Crystal, Space group, System, Method, Result
Ac2NBr3, Ibam, -, r²SCAN+rVV10, electron mass (along a) 0.44 m_e; electron mass (along c) 1.1 m_e; electron mass (along b) 1.2 m_e
Na2CaGe6O14, C2, -, r²SCAN + SOC, valence spin splitting 0.00 meV; conduction spin splitting 0.00 meV
RbKAgF6, Cm, for T = 300 K, DFT (r2SCAN), lattice thermal conductivity 0.87 W/(m K); isotopically pure lattice thermal conductivity 0.87 W/(m K); lattice thermal conductivity in 100 nm grains 0.79 W/(m K); lattice thermal diffusivity 0.37 mm²/s; isochoric heat capacity 2.35 MJ/(m³ K); heat capacity weighted anharmonic linewidth percent of frequency 6.9
Zn3Tl2Se6, R3, -, DFT (PBEsol), bulk modulus 42 GPa
SrRhGe3, I4mm, -, DFT (r2SCAN), bulk modulus 90 GPa
Sr2Rh5Cu5, Pmmm, -, DFT (r2SCAN), nearest neighbours (Cu–Cu) 2.54 Å; nearest neighbours (Rh–Cu) 2.54 Å; nearest neighbours (Sr–Cu) 3.03 Å
BaSe3 (barium triselenide), Pc, -, r²SCAN+rVV10 shifted to the HSE06 gap, refractive index at 589 nm (nearly perpendicular to the ab plane) 2.63; refractive index at 589 nm (along b) 2.66; refractive index at 589 nm (at 4° from a) 3.43
Mg2CdS3, Fdd2, S on Cd's site, hybrid DFT (HSE06), transition level above valence band (+2/+1) 0.30 eV; transition level below conduction band (+2/+1) 3.27 eV; transition level above valence band (+1/0) 1.06 eV; transition level below conduction band (+1/0) 2.51 eV; transition level above valence band (0/-1) 2.36 eV; transition level below conduction band (0/-1) 1.21 eV
ordered In0.5Ga2.5As2, R3m, -, r²SCAN+rVV10, states at the Fermi level per eV per atom of its element (In 5s) 0.022; states at the Fermi level per eV per atom of its element (In 5p) 0.28; states at the Fermi level per eV per atom of its element (Ga 4s) 0.010; states at the Fermi level per eV per atom of its element (Ga 4p) 0.065; states at the Fermi level per eV per atom of its element (As 4s) 0.002; states at the Fermi level per eV per atom of its element (As 4p) 0.016
BaMg2CrH8, P-3m1, -, DFT (r2SCAN), gap slope with pressure -26.0 meV/GPa; calculated gap slope with log volume 1.17 eV; calculated least direct gap slope with log volume 0.39 eV; log moment slope with log volume 0.24; hydrostatic bulk modulus 44.9 GPa
CaPbSO6, P312, -, DFT (r2SCAN), lowest optical phonon at the zone centre (negative if imaginary) 60.68 cm⁻¹
DyCo3B2, P6/mmm, -, DFT (r2SCAN), field gradient Vzz (Co) 4.03 ×10²¹ V/m²; field gradient's asymmetry (Co) 0.79; quadrupole coupling size (Co) 40.9 MHz; highest NQR line (Co) 8.18 MHz; field gradient Vzz (B) -0.22 ×10²¹ V/m²; field gradient's asymmetry (B) 0.13
Nb3Ir, Pm-3n, -, DFT (PBEsol), bulk modulus 239 GPa
Bi3O4F, R-3m, -, DFT (r2SCAN), distance to the next valence band 0.40 eV
GaAuBi2, R3m, -, hybrid DFT (HSE06), lowest optical phonon at the zone centre (negative if imaginary) 26.04 cm⁻¹
PaHBr2, P63/mmc, -, r²SCAN+rVV10, "electrons per atom (filled shells, Pa 6d) 2.1; band centre from the Fermi level (filled shells, Pa 6d) -5.22 eV; electrons per atom (filled shells, Pa 5f) 2.0; band centre from the Fermi level (filled shells, Pa 5f) -1.11 eV; electrons per atom (filled shells, H 1s) 1.0; band centre from the Fermi level (filled shells, H 1s) -5.51 eV"